DFT results

According to r2SCAN+rVV10, TiCu3P2 (P2/m) has a unit cell volume of 1071 Å³, a number of atoms in the cell of 78 and a volume per atom of 13.73 Å³.